Crystal  Symmetry  Case  Theory  Remark  Result  experiment
AlGaN (6.25% Al)/InGaN (25% In) heterojunction, strained to GaN (10−10)  -  -  HSE06+SOC  -  electron barrier from the first layer into the second -0.662 eV; calculated first layer's gap 3.32 eV; calculated second layer's gap 2.43 eV  -
Br8IrPb2  P-1  -  r2SCAN+rVV10 shifted to the HSE06 gap  -  calculated onset above band gap 0.06 eV; onset of direct absorption at 10 per μm 0.74 eV; efficiency of an ideal solar cell 0.5 μm thick by direct absorption 21.3 %  -
α-FeP4  P21/c  at 600 K  r2SCAN  -  lattice thermal conductivity (a) 17 W/(m K); lattice thermal conductivity (b) 14 W/(m K); lattice thermal conductivity (c) 16 W/(m K)  -
BaGa  Pnma  -  r2SCAN  -  reflectance (450 nm) 53 %; reflectance (550 nm) 52 %; reflectance (633 nm) 50 %; reflectance (650 nm) 49 %  -
AlFe3Hf2  R-3m  -  r2SCAN+DMFT at 600 K with a fixed double counting  -  daylight transmittance of a metal's 10 nm film by DMFT 18 %; paramagnet's gap in DMFT's optics 0.0 eV; weight of the conductivity under 0.5 eV by DMFT, as a share of the bands' 83 %; absorption coefficient at 5000 nm by DMFT 29.1 per μm; reflectance at 5000 nm by DMFT 84 %; solar absorptance of a flat surface by DMFT 36.4 %  -
CoCsK2O2  I4/mmm  -  r2SCAN  -  field gradient Vzz (Cs) -6.17 ×10²¹ V/m²; field gradient's asymmetry (Cs) 0.00; quadrupole coupling size (Cs) 0.512 MHz; highest NQR line (Cs) 0.110 MHz; field gradient Vzz (K) 4.21 ×10²¹ V/m²; field gradient's asymmetry (K) 0.00  -
AgGaIn2  Amm2  -  r2SCAN  -  formation energy 0.03 eV per atom  -
AlFe2Ge  Fmm2  AFM, alternating (001) planes  r2SCAN  doubtful  magnetic moment 0.07 μB per atom  -
MnPtRhTi  F-43m  -  r2SCAN  -  states at the Fermi level per eV per atom of its element (Ti 3d) 1.08; states at the Fermi level per eV per atom of its element (Mn 3d) 0.21; states at the Fermi level per eV per atom of its element (Rh 4d) 0.61; states at the Fermi level per eV per atom of its element (Pt 5d) 0.43  -
Li3Mn4O8  C2/m  -  r2SCAN+U  -  energy above hull 36 meV/atom; density 4.23 g/cm³  -
ScSi2Zn2  C2/m  -  r2SCAN  -  shear modulus 48.5 GPa; Young's modulus 123 GPa; Poisson ratio 0.27; density 4.58 g/cm³; hydrostatic bulk modulus 81.4 GPa; universal anisotropy index 1.2  -
HfInZr2  P4/mmm  -  PBEsol  -  lowest optical phonon at the zone centre (negative if imaginary) 120.8 cm⁻¹  -
KSbSe2  C2/c  -  PBEsol  -  transverse speed of sound in a polycrystal 1.385 km/s; elastic Debye temperature 144.7 K  -
In2O7Ti2  C2/m  -  HSE06  -  magnetic moment 0.00 μB per atom  -
Ag2CeCl8Hg  P2/m  -  HSE06  -  calculated least direct gap 1.98 eV; calculated band gap with spin-orbit coupling 1.82 eV; calculated least direct gap with spin-orbit coupling 1.83 eV  -
Ga2RhV5  P-4m2  -  r2SCAN  -  reflectance at 589 nm 61.08 %; refractive index at 589 nm 3.430; refractive index at 193 nm 1.358  -
Co2CuO8P2  P-1  -  r2SCAN+U  -  mean Bader charge (Cu) 1.26 e; mean Bader charge (Co) 1.48 e; mean Bader charge (P) 3.87 e; mean Bader charge (O) -1.50 e  -
CdMgSeTe  R3m  -  r2SCAN+SOC  -  undoped conductivity over relaxation time (a, 900 K) 0.0015 ×10¹⁸ per Ω m s; undoped conductivity over relaxation time (c, 900 K) 0.0011 ×10¹⁸ per Ω m s  -
B2C2Y (1 0 1)  I4/mcm  10.6-Å-thick slab  HSE06  -  calculated band gap 0.00 eV  bulk B2C2Y (phase not stated): band gap = 0 eV (a metal, no gap)
FeNi9V2  P4/mmm  -  r2SCAN  -  field gradient Vzz (V) 1.07 ×10²¹ V/m²; field gradient's asymmetry (V) 0.00; quadrupole coupling size (V) 1.34 MHz; highest NQR line (V) 0.287 MHz; field gradient Vzz (Fe) 0.38 ×10²¹ V/m²; field gradient's asymmetry (Fe) 0.00  -
pirquitasite (Ag2S4SnZn)  I-4  Zn-on-Sn antisite  r2SCAN with HSE06 band edges  -  unpaired electrons (charge +1) 1; unpaired electrons (charge 0) 0.00; unpaired electrons (charge -1) 1; unpaired electrons (charge -2) 0.00  -
non-crystalline 69.3SnO2-16.3Ga2O3-14.4In2O3 (mol%)  -  -  r2SCAN+rVV10  a learned potential made the glass  mean Born charge (Ga) 3.07 e; mean Born charge (In) 3.38 e; mean Born charge (O) -2.08 e; mean Born charge (Sn) 4.07 e  -
h-LuMnO3  P63cm  -  PBE  -  bulk modulus 159 GPa  -
MgIr4Ga3  R-3m  -  r2SCAN  -  plasma frequency 5.35 eV; rms Fermi velocity 10.3 ×10⁵ m/s; resistivity times mean free path 18.3 ×10⁻¹⁶ Ω m²; lowest plasma frequency 4.91 eV; highest plasma frequency 5.55 eV; resistivity times mean free path along best axis 17.1 ×10⁻¹⁶ Ω m²  -